{"formula": "Ag (111)/Mo-terminated Mo3Si (110)", "xc": "r2SCAN+rVV10", "work of separation W_sep [J/m²]": 2.85, "adhesion energy W_ad (capped at twice the metal's surface energy) [J/m²]": 2.48, "Young's contact angle [deg]": 0, "equilibrium interfacial distance d_0 [Å]": 2.01}
{"formula": "tetragonal CaPd2Sb2", "sg": "I4/mmm", "xc": "r2SCAN", "Ca 3d PDOS at E_F (states/eV/Ca atom)": 0.23, "Pd 4d PDOS at E_F (states/eV/Pd atom)": 0.26, "Sb 5s PDOS at E_F (states/eV/Sb atom)": 0.043, "Sb 5p PDOS at E_F (states/eV/Sb atom)": 0.37}
{"formula": "P-6m2 WN(10-12) on P-3m1 CaMg2Sb2(0001)", "xc": "r2SCAN+rVV10 with HSE06 band edges", "remark": "this method failed a lab check: a barrier's change between two metals on one substrate", "n-type SBH [eV]": 0.17, "p-type SBH [eV]": 1.00}
{"formula": "cryolite-type Na3CuF6", "xc": "r2SCAN", "G [GPa]": 28, "Young's modulus (Y) [GPa]": 71}
{"formula": "cubic Ba2MgSeO6", "sg": "Fm-3m", "xc": "PBEsol", "remark": "doubtful", "static dielectric constant": 16}
{"formula": "Ba3AgSb2O9", "sg": "P-3m1", "xc": "r2SCAN", "mean net atomic charge of Ag from Bader analysis [e]": 1.08, "mean net atomic charge of Ba from Bader analysis [e]": 1.60, "mean net atomic charge of Sb from Bader analysis [e]": 2.98, "mean net atomic charge of O from Bader analysis [e]": -1.32}
{"formula": "orthorhombic Y6Ru5Ag", "sg": "Immm", "xc": "r2SCAN", "11 component of the elastic stiffness tensor in Voigt notation [GPa]": 169, "12 component of the elastic stiffness tensor in Voigt notation [GPa]": 69.8, "13 component of the elastic stiffness tensor in Voigt notation [GPa]": 90.9, "22 component of the elastic stiffness tensor in Voigt notation [GPa]": 184, "23 component of the elastic stiffness tensor in Voigt notation [GPa]": 72.3, "33 component of the elastic stiffness tensor in Voigt notation [GPa]": 170}
{"formula": "CuAl(Te1−xSx)2 (x = 0.375)", "sg": "I-42d", "case": "statistically disordered mixed crystal", "xc": "r2SCAN+rVV10", "alloy formation energy relative to the end members [meV/atom]": 53.2, "mixing enthalpy interaction parameter [eV per shared site]": 0.454, "density [g/cm3]": 4.86, "excess volume relative to Vegard's law [%]": -0.2}
{"formula": "monoclinic CuInW2O8", "sg": "C2/c", "xc": "r2SCAN", "average Bader volume of Cu [Å³]": 10.3, "average Bader volume of In [Å³]": 11.4, "average Bader volume of W [Å³]": 9.1, "average Bader volume of O [Å³]": 12.4}
{"formula": "tetragonal manganese distannide", "sg": "I4/mcm", "measured": "a = 6.659, c = 5.447 Å (C16)", "xc": "r2SCAN+D3", "lattice parameter a [Å]": 6.681, "cell length c [Å]": 5.527}
{"formula": "monoclinic Ba3As14", "sg": "P21/c", "case": "Ge incorporated on the As sublattice, site 4e at 0.29 0.5 0.19", "xc": "HSE06", "trap level E_t − E_v (+1/-1) [eV]": 0.48, "trap depth E_c − E_t (+1/-1) [eV]": 1.28}
{"formula": "VFeCoSi", "sg": "F-43m", "xc": "PBEsol", "lowest zone-center optical phonon frequency (negative if imaginary) [cm^-1]": 234.0}